r2SCAN+rVV10 gives Sc(NO3)3 (P2_1/c, monoclinic) a stiffness matrix element C46 of -3.0 GPa.
r2SCAN meta-GGA gives Li2CdPb (Fm-3m) a L* value of 92, an a* coordinate in CIELAB color space of -1, a CIELAB b* (+ yellow, − blue) of 0.00 and a C* of 1.
r2SCAN meta-GGA predicts that Sr2CuPtO6 (I4/m, tetragonal) has a magnetisation μ_0M of 0.29 T and a spin polarization at the Fermi level of -99 %.
r2SCAN meta-GGA predicts that CoNiAl2(102) surface (P4/mmm, tetragonal) (terminated by CoNiAl2 over CoNiAl2) has a surface energy of 2.07 J m-2.
r2SCAN meta-GGA predicts that NbNiGe(001) surface (Pnma, orthorhombic) (terminated by Ni over Ge) has a shift of the outer Ni atoms toward the vacuum, relative to the slab midplane of -0.20 Å.
r2SCAN+rVV10 predicts that SrLa4Y3Te8 (R-3m, rhombohedral) has a Drude plasma energy ħΩ_p of 4.01 eV, a v_F,rms of 5.89 ×10⁵ m/s, a figure of merit ρ_0λ of 19.3 ×10⁻¹⁶ Ω m², a ħω_p,min of 3.95 eV, a largest principal value of ω_p of 4.12 eV and a ρ_0λ along the best axis of 18.4 ×10⁻¹⁶ Ω m².
r2SCAN meta-GGA gives MgAl3 (Fmmm, orthorhombic) a volume per atom of 17.3 Å³ per atom.
DFT-LDA predicts that InGaAlP3 (Cmc2_1, orthorhombic) has a volume per atom of 21.4 Å³ per atom.
diffusion Monte Carlo on cohesion (with LDA's fixed nodes) gives SrAl2Se4 (Cccm, orthorhombic) a DMC cohesive energy of 4.20 eV per atom.
r2SCAN meta-GGA gives Tl2BiSc5Te10(100) surface (C2/m, monoclinic) a surface energy of 0.30 J m-2.
r2SCAN + SOC predicts that YCuS2 (P2_12_12_1, orthorhombic) (remark: The undoped crystal's own electrons and holes change the coefficient by 10 μV/K or more up to 10¹⁸ per cm³ at 900 K, and the second set's often at heavier doping and lower temperature too. Those values hang on the gap, and on giving electrons and holes the same relaxation time. r2SCAN usually makes a gap too narrow. HSE06 gives these bands a gap of 2.10 eV) has an undoped Seebeck coefficient at 900 K of -463 μV/K.
HSE06 hybrid DFT predicts that La2Nb2O5Se2 (I4/mmm) has a maximum absolute site-projected moment within Nb spheres of 0.34 μ_B and a maximum absolute site-projected moment within O spheres of 0.10 μ_B.
r2SCAN meta-GGA predicts that CuInSeS (I2_12_12_1, orthorhombic) has a density of states effective mass for electrons of 0.054 mₑ, an effective conduction band density of states (300 K) of 3.1e+17 per cm³, a ΔE to next CB of 1.88 eV, a valence-band hole effective mass of 0.90 mₑ, a density-of-states mass m_d* for holes of 1.3 mₑ and a 300 K effective density of valence-band states N_V of 3.8e+19 per cm³.
r2SCAN+U gives AlVF5 (Immm) a density of states effective mass for electrons of 15 mₑ, an effective conduction band density of states (300 K) of 1.4e+21 per cm³, a CB1–CB2 separation within the CBM spin channel of 0.56 eV, an energy of the opposite-spin conduction band minimum above the CBM of 0.36 eV, a valence-band hole effective mass of 18 mₑ and a density-of-states mass m_d* for holes of 13 mₑ.
r2SCAN meta-GGA gives AcCoGeH (P4/nmm) a d_NN(Co–Ge) of 2.38 Å and a d_NN(Ac–H) of 2.59 Å.
r2SCAN + SOC predicts that RuP3 (P-1, triclinic) (remark: The undoped crystal's own electrons and holes change the coefficient by 10 μV/K or more up to 10¹⁸ per cm³ at 900 K, and the second set's often at heavier doping and lower temperature too. Those values hang on the gap, and on giving electrons and holes the same relaxation time. r2SCAN usually makes a gap too narrow. HSE06 gives these bands a gap of 1.91 eV) has an intrinsic Seebeck coefficient at 600 K with DOS scattering of -699 μV/K and an intrinsic Seebeck coefficient at 900 K with DOS scattering of -473 μV/K.